DFT results

formula	symmetry	case	method	remark	result	lab value
cubic ordered Ba₁.₅Sr₀.₅ScTaO₆	Pn3̄m	-	DFT (r2SCAN)	-	bulk modulus K 164 GPa	-
SrAuAl2Ge	I4mm	at 0.5 GPa	DFT (r2SCAN)	-	unit-cell parameter a 4.289 angstrom; c lattice constant 11.27 angstrom; density ρ 6.587 g/cm^3; average nearest-neighbor distance ⟨dNN⟩ 2.703 angstrom; shortest Al–neighbor distance in the first coordination shell 2.540 angstrom; longest Al bond length in the first coordination shell 3.033 angstrom	-
monoclinic PbCd₃Se₂S₂	C2	+3% shear strain between [001] and [010]	DFT (r2SCAN)	-	lowest Γ-point phonon frequency excluding acoustic modes (imaginary reported as negative) 35.33 1/cm	-
Sc2CdGa	Immm	-	DFT-PBEsol	-	theoretical band gap 0.00 eV	-
tetragonal BaMgBiF	P4/nmm	Bi antisite on the F site (Bi_F)	hybrid DFT (HSE06)	further charges may be stable	trap level Et − Ev (2+/0) 0.47 eV; trap depth Ec − Et (2+/0) 1.03 eV; trap level Et − Ev (0/-) 1.21 eV; trap depth Ec − Et (0/-) 0.29 eV	-
orthorhombic CaSn	Cmcm	-	PBEsol + SOC	-	transition temperature Tc calculated with μ* set to 0.10 0.49 K; transition temperature Tc calculated with μ* set to 0.16 0.00 K	-
rhombohedral Ba₂Pt₆SiAs	R3̄m	-	DFT (r2SCAN)	metallic, and in good metals electrons carry most of the heat	bulk modulus divided by modulus of rigidity 3.69; longitudinal wave velocity 3.71 km/s; vt 1.66 km/s; mean sound velocity vm 1.87 km/s; Debye temperature 201 K; theoretical minimum κL 0.51 W/m·K	-
monoclinic Li₂MnSnO₄	Pc	-	DFT (r2SCAN)	-	net magnetization 0.00 μ_B/atom	-
Ag2Au	Immm	-	DFT (r2SCAN)	-	plasma frequency 8.23 eV; root-mean-square Fermi velocity 13.6 ×10⁵ m/s; product of resistivity and mean free path 10.1 ×10⁻¹⁶ Ω m²; lowest free-carrier plasma energy 7.98 eV; maximum plasma frequency 8.40 eV; ρ × λ (best axis) 9.70 ×10⁻¹⁶ Ω m²	-
monoclinic La₃Co₂Ge₄	C2/m	-	DFT (r2SCAN)	-	La 5d PDOS at EF (states/eV/La atom) 0.64; La 4f PDOS at EF (states/eV/La atom) 0.058; Co 3d PDOS at EF (states/eV/Co atom) 0.90; Ge 4s PDOS at EF (states/eV/Ge atom) 0.016; Ge 4p PDOS at EF (states/eV/Ge atom) 0.20	-
orthorhombic Zr₄Rh₃Cu	Pmmm	-	DFT (r2SCAN)	-	λ at the reflectance dip 460 nm; reflectivity at the bottom of the spectral dip 32 %	-
monoclinic Ca₃Au₈Sb₃	C2/m	-	DFT (r2SCAN)	-	Bader partial charge averaged over Ca sites 1.48 e; Bader partial charge averaged over Au sites -0.59 e; Bader partial charge averaged over Sb sites 0.09 e	-
tetragonal Zr₂Ni₂GaBi	I4̄2d	-	r2SCAN shifted to the HSE06 gap	-	index of refraction at 589 nm for light polarized perpendicular to the c-axis 4.52; refractive index along the c axis at 589 nm 4.84	-
orthorhombic BaSrMnS₃	Pnma	at 300 K	r2SCAN+rVV10	-	percentage ratio of third-order to harmonic forces under classical thermal sampling 19; four-phonon percentage of the total scattering rate of heat-carrying phonons 7; percentage contribution of tunneling to thermal conductivity 9	-
CuBiS2	Pnma	-	DFT-PBEsol	-	theoretical Eg (direct) 0.641 eV	band gap = 1.65 eV (approximate value)
monoclinic HfZrCoAs	P2₁/m	(111) surface	DFT (r2SCAN)	-	workfunction 3.98 eV	-
rhombohedral Hf₂GaN	R3m	-	DFT-PBEsol	-	bulk modulus K 168 GPa	-
monoclinic SrFe₃O(PO₄)₃	P2₁/m	-	r2SCAN+U	-	density-of-states mass of conduction electrons 5.4 m0; effective DOS Nc (T = 300 K) 3.1e+20 per cm³; splitting between the lowest CB and the next like-spin CB 0.02 eV; spin splitting between the conduction band edges 0.65 eV; hole effective mass mh* 3.6 m0; density-of-states mass md* for holes 3.1 m0	-
orthorhombic TiNbAuZn	Pmmm	-	DFT (r2SCAN)	-	N(EF) including spin-orbit coupling 0.69 per eV per atom	-
CaCdNH	P63mc	-	DFT-PBEsol	-	hole effective mass mh* harmonically averaged over directions 0.821 m0; Voigt–Reuss–Hill shear modulus 41.73 GPa; E_VRH 103.2 GPa; elastic constant C11 150.8 GPa; elastic constant C12 39.67 GPa	-
monoclinic BPN₃H₉	P2₁/c	-	r2SCAN+rVV10	-	shear modulus G 6.1 GPa; Young modulus 15.6 GPa; Poisson ratio (ν) 0.27; density ρ 1.26 g/cm^3; modulus of hydrostatic compression 11.2 GPa; AU 2.0	density = 1.13 g/cm³ (single crystal, X-ray density, X-ray diffraction)
SrTaNO2	I4cm	-	hybrid DFT (HSE06)	-	bulk modulus K 141 GPa	-
rhombohedral Li₃Tl₃ZnBr₈	R3̄m	-	r2SCAN+rVV10	-	conduction-band effective mass 0.44 m0	-
orthorhombic Cu₂O(SO₄) (copper oxysulfate)	Pnnm	-	r2SCAN+U	-	convex hull distance ΔE_hull 64 meV atom⁻¹; density ρ 3.86 g/cm^3	Cu2O(SO4) (dolerophanite, C2/m): density = 4.17 g/cm³
Li2Cr3Si3	P63/mcm	-	DFT (r2SCAN)	-	theoretical band gap 0.00 eV	-
Mg4Sb2O	I4/mmm	-	DFT (r2SCAN)	-	dimensionless Fröhlich coupling strength for electrons 0.620; electron polaron binding energy Ep 25 meV; electron effective mass including polaronic renormalisation 0.29 m0; Fröhlich coupling constant α for holes 0.757; binding energy of the hole polaron 30 meV; polaron effective mass mp* (holes) 0.41 m0	-
orthorhombic Ta₄TiC₅	Immm	(010) surface, 8.8 Å film	vdW-DF-C09	-	workfunction 3.63 eV	-
2H-WSe2	P63/mmc	at 300 K	r2SCAN+rVV10	-	median velocity of phonons carrying heat along the worst-conducting direction 1.1 km/s; median lifetime of the phonons responsible for heat conduction along the hardest heat-flow direction 110 ps	-
monoclinic C₉H₉Br₂CuN₂	C2/m	-	r2SCAN + SOC	The undoped crystal's own electrons and holes change the coefficient by 10 μV/K or more up to 10¹⁹ per cm³ at 300 K, up to 10²¹ at 600 K and up to 10²¹ at 900 K, and the second set's often at heavier doping and lower temperature too. Those values, of which some even have their sign reversed, hang on the gap, and on giving electrons and holes the same relaxation time. r2SCAN usually makes a gap too narrow. HSE06 gives these bands a gap of 1.19 eV; The holes are so heavy that they may hop rather than move in bands, which the calculation assumes	Seebeck coefficient along the most conductive principal axis at 300 K without doping -81 μV/K; Seebeck coefficient along the most conductive principal axis at 600 K without doping -107 μV/K; Seebeck coefficient along the most conductive principal axis at 900 K without doping -100 μV/K; 300 K undoped thermopower along the axis of second-highest σ -548 μV/K; 600 K undoped thermopower along the axis of second-highest σ -253 μV/K; 900 K undoped thermopower along the axis of second-highest σ -152 μV/K	-
monoclinic CsRbAgP	P2₁/m	-	r2SCAN+rVV10	-	conduction-band effective mass 0.39 m0	-
monoclinic Y₂RuO₆	C2/c	-	DFT (r2SCAN)	-	density ρ 5.48 g/cm^3; formation energy with respect to competing phases 36 meV atom⁻¹; atomization energy per atom 6.11 eV/atom	-
C-ended tungsten carbide-structured MoC (0001) with a Re (0001) overlayer	-	-	r2SCAN+rVV10	-	interface separation energy 7.05 J m⁻²; W_adh (upper limit 2 × metal surface energy) 6.41 J m⁻²; contact angle θ 0 °; interfacial distance 1.46 angstrom	-